Computed values

| formula | symmetry | system | functional | remark | result |
|---|---|---|---|---|---|
| orthorhombic C2H2O4Pb | P212121 | - | r2SCAN+rVV10 | - | distance to the convex hull 133 meV atom⁻¹; atomisation energy per atom 4.92 eV per atom; calculated density 4.81 g/cc; formation energy per atom including spin-orbit coupling -1.034 eV per atom |
| CoNi6Cu5 | Immm | - | GGA-PBEsol | - | magnetic moment 0.34 μB per atom |
| monoclinic N3NbSr2 | C2/c | - | r²SCAN | - | rigidity modulus 40.7 GPa; modulus of elasticity in tension 104 GPa; ν 0.28; calculated density 4.85 g/cc; bulk modulus 76.9 GPa; Ranganathan–Ostoja-Starzewski anisotropy index 0.35 |
| AlB2-type B2Hf | P6/mmm | Nb_{Hf}, 1/8 substitution | GGA-PBEsol | - | D(E) averaged from about 0.4 eV below to about 0.4 eV above EF 0.140 states/eV per atom |
| Y2CrPt4Ge3 | P-4m2 | - | r²SCAN | - | mean Bader atomic volume of yttrium 15.4 Å³; mean Bader atomic volume of chromium 12.0 Å³; mean Bader atomic volume of platinum 23.5 Å³; mean Bader atomic volume of germanium 15.6 Å³ |
| rhombohedral AlB6N4P3 | R3m | (0001) biaxial strain, ε = -1.5% | r²SCAN | - | volume per atom 8.9 Å³/atom |
| monoclinic SSc4Se2Si | P2/m | - | r²SCAN | - | E_form -1.68 eV per atom |
| orthorhombic AlNb2Zn2 | Cmmm | - | r²SCAN | - | mean net atomic charge of Nb from Bader analysis 0.39 e; mean net atomic charge of Zn from Bader analysis -0.63 e; mean net atomic charge of Al from Bader analysis 0.48 e |
| rutile O2Ta | P42/mnm | - | r²SCAN | metallic, and in good metals electrons carry most of the heat | ratio of bulk modulus to shear modulus 2.40; longitudinal sound velocity vL 6.51 km s⁻¹; sound velocity vT (shear mode) 3.37 km s⁻¹; mean acoustic wave velocity 3.77 km s⁻¹; Debye temperature (ΘD) 495 K; lower limit of lattice thermal conductivity 1.4 W/(m·K) |
| cubic PbSe2 | Pa-3 | V_{Pb}, at the chemical potential limit most favorable to the defect | r2SCAN+rVV10 with HSE06 band edges | further charges may be stable; From another starting structure this defect rearranged the whole cell, so a lower form exists, its energies are upper limits, and its levels may be wrong; Its formation energy is below zero at every Fermi level, so either the crystal takes up this defect in bulk, or a competing phase that would limit it isn't listed | formation energy in the -2 charge state with the Fermi level at the valence band maximum -0.20 eV; formation energy in the -4 charge state with the Fermi level at the valence band maximum 0.44 eV |
| AuCu2Mg | I-4m2 | - | GGA-PBEsol | - | volume per atom 14.2 Å³/atom |
| Mn3Ge | Pm-3n | - | r²SCAN | - | rigidity modulus 64 GPa; modulus of elasticity in tension 151 GPa |